Simulation summary

Calculations on Ga₂AlAg₃Sc₃Li₃ (space group Imm2) with SCAN (remark: doubtful: it includes the strain energy of another functional's geometry) yield an energy of mixing from LiScAgAl and LiScAgGa in the F-43m structure of -0.298 meV/atom.